## ruarsite (RuAsS) (P21/c)
PBEsol results
unit-cell volume (12 atoms): 191.1 Å³
volume per atom: 15.92 Å³

## CaPd₂As₄ (I4/mmm)
HSE06 results
unit cell volume: 315.3 Å³
number of formula units Z: 2

## CoP (Pnma)
HSE06 results
unit-cell volume: 88.72 Å³
number of formula units Z: 4
volume per atom: 11.09 Å³

## Li₅AuSb₂ (R-3m)
r²SCAN+rVV10 results
unit-cell volume (hexagonal axes, Z = 3): 484.3 Å³

## La5As4P (I4/mmm)
SCAN+rVV10 results
unit cell volume: 581.6 Å³
number of formula units Z: 2
volume per atom: 29.08 Å³

## Cd₂ZnSe₃ (Imm2)
r²SCAN results
unit cell volume (12 atoms): 319.9 Å³

## IrPd₃ (I4/mmm)
PBEsol results
volume of the conventional unit cell (8 atoms): 114.7 Å³
volume per atom: 14.34 Å³

## Tl₂Pb₂ZrO₅ (C2/m)
r²SCANh results
unit cell volume: 358.0 Å³
number of atoms in the cell: 20

## niobium monophosphide (P6₃mc)
PET-OMAD-S (machine-learned potential) results
conventional cell volume: 75.10 Å³
number of atoms in the cell: 4

## AsGa₃N₄ (R3m)
GFN1-xTB (tight binding) results
volume of the conventional unit cell (hexagonal axes): 319.4 Å³
number of atoms in the cell: 24

## RbAlO2 (Cmce)
r²SCAN results
cell volume: 533.4 Å³
number of formula units Z: 8
volume per atom: 16.67 Å³

## Ni₃N₂ (R-3c)
HSE06 results
remark: doubtful: it relaxed to a cell whose proportions differ from the given one's by over 8%
unit cell volume (hexagonal axes): 281.4 Å³
number of atoms in the cell: 30
volume per atom: 9.380 Å³

## LaY₇O₁₂ (C2/c)
r²SCAN results
unit-cell volume: 1226 Å³
number of atoms in the cell: 80
volume per atom: 15.33 Å³

## orthorhombic barium dihydride
r²SCAN results
unit-cell volume (12 atoms): 221.1 Å³

## NbCrAlC (P-6m2)
optB88-vdW results
cell volume: 104.6 Å³
number of formula units Z: 2

## Ca₄(CN₂)N₂ (Pnma)
r²SCAN results
unit cell volume: 561.6 Å³
number of formula units Z: 4